K2BaO2 (P-3m1) was studied in r2SCAN+rVV10, where its unit-cell volume (Z = 1) equals 103.7 Å³.
Within BEEF-vdW, In2Al2GaP4As (Imm2) is found to have a unit-cell volume of 471.5 Å³, a number of formula units Z of 2 and a volume per atom of 23.58 Å³.
Au2ZrTe3 (No. 12) was studied in r2SCAN+rVV10, where its unit-cell volume (Z = 4) equals 650.2 Å³.
Within r2SCAN, Tc2Pd4N (P3m1) is found to have a unit-cell volume of 93.17 Å³ and a number of formula units Z of 1.
Within PET-MAD-S 1.6 (machine-learned potential), ZrTiMo2Si2 (No. 31) is found to have a unit-cell volume of 192.8 Å³, a number of formula units Z of 2 and a volume per atom of 16.07 Å³.
Within CAM-B3LYP, PbSnSSe (No. 160) (remark: doubtful: it relaxed to a cell whose proportions differ from the given one's by over 8%) is found to have a unit-cell volume (hexagonal axes) of 710.6 Å³ and a number of atoms in the cell of 24.
Within r2SCAN+rVV10, C6H18N2O6S2Zn (No. 15) is found to have a unit-cell volume of 1305 Å³ and a number of atoms in the cell of 140.
CsLiMoO4 (lithium cesium molybdate) (No. 8) was studied in PBEsol, where its unit-cell volume (28 atoms) equals 627.1 Å³.
Within r2SCAN+D4, ThNCl (thorium nitride chloride) (No. 129) is found to have a unit-cell volume of 115.9 Å³, a number of formula units Z of 2 and a volume per atom of 19.32 Å³.
Within EAM (force field), ZrAu5Ag2 (I4/mmm) is found to have a unit-cell volume (16 atoms) of 288.3 Å³.
BaSr2Mg3O6 (No. 5) was studied in WC, where its unit-cell volume equals 382.2 Å³, its number of atoms in the cell equals 24 and its volume per atom equals 15.92 Å³.
Within optB86b-vdW, Cd5Se4I2 (No. 115) is found to have a unit-cell volume (Z = 1) of 353.1 Å³.
Within r2SCAN, V2Cr3Si (P-3m1) is found to have a unit-cell volume of 75.72 Å³, a number of atoms in the cell of 6 and a volume per atom of 12.62 Å³.
Within PET-MAD-S 1.6+D3(BJ) (machine-learned potential), InSbSeTe2 (No. 6) is found to have a unit-cell volume of 297.0 Å³ and a number of atoms in the cell of 10.
Within optB88-vdW, AlCo (No. 123) is found to have a unit-cell volume of 23.43 Å³ and a number of formula units Z of 1.
Within PBE0, PtS (P42/mmc) is found to have a unit-cell volume (4 atoms) of 74.56 Å³.
SbVAs2F2 (No. 187) was studied in PBE+D3(BJ), where its unit-cell volume (6 atoms) equals 99.54 Å³.
RbNaCdSe2 (No. 156) was studied in r2SCAN+rVV10, where its unit-cell volume (5 atoms) equals 146.7 Å³ and its volume per atom equals 29.34 Å³.
ScGaO3 (C2/c) was studied in HSE06, where its unit-cell volume (40 atoms) equals 472.6 Å³.
ilmenite sodium bismuthate(V) was studied in PBEsol, where its unit-cell volume (hexagonal axes) equals 434.8 Å³ and its number of atoms in the cell equals 30.
Mg4Pt3AuSb4 (No. 215) was studied in r2SCAN, where its unit-cell volume (Z = 1) equals 253.6 Å³ and its volume per atom equals 21.14 Å³.
GeO2 (germania) (No. 14) was studied in r2SCAN, where its unit-cell volume equals 1265 Å³ and its number of atoms in the cell equals 72.
Within rev-vdW-DF2, Mg2VI6 (No. 162) is found to have a unit-cell volume of 299.1 Å³, a number of formula units Z of 1 and a volume per atom of 33.23 Å³.
1T-zirconium diselenide (No. 164) was studied in r2SCAN+rVV10, where its unit-cell volume (3 atoms) equals 76.86 Å³.
Within HSEsol, Rb2Cu3GaTe4 (No. 21) is found to have a unit-cell volume of 545.4 Å³ and a number of formula units Z of 2.
Ba2PbNbO6 (Fm-3m) was studied in r2SCAN, where its unit-cell volume (40 atoms) equals 626.0 Å³.
α-cristobalite SiO2 (P41212) was studied in MACE-MPA-0 (machine-learned potential), where its unit-cell volume (12 atoms) equals 186.1 Å³.
BaRuIrAs2 (No. 119) was studied in PET-OMAD-S (machine-learned potential), where its unit-cell volume (10 atoms) equals 209.9 Å³ and its volume per atom equals 20.99 Å³.
La2Pd2Au (No. 127) was studied in r2SCAN, where its unit-cell volume equals 237.3 Å³ and its number of atoms in the cell equals 10.
NbNi3Si2 (No. 12) was studied in PET-OMat-S (machine-learned potential), where its unit-cell volume (36 atoms) equals 456.5 Å³.
Within PBEsol, cubic perovskite BaNbO3 (Pm-3m) is found to have a unit-cell volume (5 atoms) of 67.48 Å³ and a volume per atom of 13.50 Å³.
Within MACE-MPA-0 (machine-learned potential), PdAu2Sn4 (No. 12) is found to have a unit-cell volume (Z = 2) of 334.3 Å³.